r2SCAN+rVV10 with HSE06 band edges run on tetragonal AgGaSe2 (103) contacted by trigonal Ta2C (0001) (remark: this method failed a lab check: a barrier's change between two metals on one substrate) finished: electron barrier = 0.137 eV, hole barrier = 1.25 eV
r2SCAN+rVV10 with HSE06 band edges run on trigonal CaI2 (0001) contacted by hexagonal Sc5Si3 (0001) (remark: this method failed a lab check: a barrier's change between two metals on one substrate) finished: electron barrier = 0.538 eV, hole barrier = 3.74 eV
r2SCAN+rVV10 with HSE06 band edges run on R3m NiS(02-21) on P213 RuSi(110) (remark: this method failed a lab check: a barrier's change between two metals on one substrate) finished: electron barrier = 0.39 eV, hole barrier = 0.30 eV
r2SCAN with HSE06 band edges run on InAlP2 (001)–Pd5In3 interface (remark: this method failed its lab check) finished: electron barrier = 1.24 eV, hole barrier = 1.00 eV